DFT results

| formula | symmetry | functional | remark | result |
|---|---|---|---|---|
| cubic zinc peroxide | - | r2SCANh | - | magnetic moment 0.00 μB/formula unit |
| Fe8O9 | P-1 | r2SCAN+U | - | total magnetic moment per formula unit 0.00 μB |
| K4Y3PuSe8 | R-3m | r2SCAN+rVV10 | - | net magnetic moment per formula unit 5.00 μB |
| TiCo6P4 | P-6m2 | r²SCAN | - | total magnetic moment 4.01 μB/formula unit |
| AuCrSeS | R3m | r2SCAN+rVV10 | - | magnetic moment per formula unit 0.00 μB |
| Cu2PtSi | P4/nmm | r²SCAN | - | total magnetic moment 0.00 μB per formula unit |
| rock-salt zirconium monoboride | - | r²SCAN | - | net moment 0.00 μB/formula unit |
| Rb2MgO2 | Ibam | r2SCAN+rVV10 | - | net moment 0.00 μB/formula unit |
| LuScIn4O4 | R-3m | r²SCAN | - | net magnetic moment 0.00 μB/formula unit |
| alpha-lithium iridate | C2/m | BLYP | - | total spin moment 0.00 μB/formula unit |
| Ra2BiO3I | R-3 | r2SCAN+rVV10 | - | magnetic moment 0.00 μB per formula unit |
| ScIn3S6 | P21/m | r2SCAN+rVV10 | - | net moment per formula unit 0.00 μB |
| Cs2CuFeCl6 | I4/mmm | r²SCAN | - | total spin moment per formula unit 0.00 μB |
| Hf3Si2 | P4/mbm | r2SCAN+rVV10 | - | magnetic moment 0.00 μB per formula unit |
| Sr3AgPtO6 | R-3c | r²SCAN | - | total magnetic moment 0.00 μB/formula unit |
| CdI2-type iron(II) bromide | - | LDA | other calculations of this phase find no net moment | total magnetic moment 4.00 μB per formula unit |